DFT results

triclinic NaCuZr2F11 (P-1, No. 2) was studied in DFT (r2SCAN), where its isochoric heat capacity (50 K) equals 76 J/(mol K), its isochoric heat capacity (100 K) equals 166 J/(mol K), its isochoric heat capacity (200 K) equals 270 J/(mol K), its isochoric heat capacity (298 K) equals 315 J/(mol K), its isochoric heat capacity (600 K) equals 357 J/(mol K) and its isochoric heat capacity (1000 K) equals 368 J/(mol K).

tetragonal Hf2NbZn (P4/mmm, No. 123) was studied in DFT (r2SCAN), where its energy above hull equals 93 meV/atom, its cohesive energy equals 5.22 eV/atom, its states at Fermi level equals 0.63 per eV per atom, its unenhanced Sommerfeld coefficient equals 5.92 mJ/(mol K²), its density equals 11.38 g/cm³ and its formation energy with spin-orbit coupling equals -0.059 eV/atom.